{"formula": "MgCrSi", "sg": "P4/nmm", "xc": "DFT-PBEsol", "unit cell volume [Å³]": 92.52, "number of formula units Z": 2, "volume per atom [Å³]": 15.42}
{"formula": "Cd3ZnS4", "sg": "P3m1", "xc": "DFT (LDA)", "cell volume [Å³]": 183.3, "number of atoms in the cell": 8}
{"formula": "Zr9V4Co", "sg": "P63/mmc", "xc": "DFT-PBE", "unit cell volume (28 atoms) [Å³]": 545.4}
{"formula": "TaVO5", "sg": "Pmn21", "xc": "DFT-r2SCAN", "unit cell volume [Å³]": 181.3, "number of formula units Z": 2}
{"formula": "NaAgRuF6", "sg": "P-31c", "xc": "DFT-r2SCAN", "conventional cell volume [Å³]": 262.6, "number of formula units Z": 2}
{"formula": "La3NiGa5", "sg": "P-62m", "xc": "DFT-r2SCAN", "unit cell volume (9 atoms) [Å³]": 199.1}
{"formula": "Cs2UO4", "sg": "Pnma", "xc": "r2SCAN+rVV10", "unit cell volume (Z = 4) [Å³]": 607.3}
{"formula": "V2Al", "sg": "I4/mmm", "xc": "DFT (LDA)", "unit cell volume (6 atoms) [Å³]": 80.91}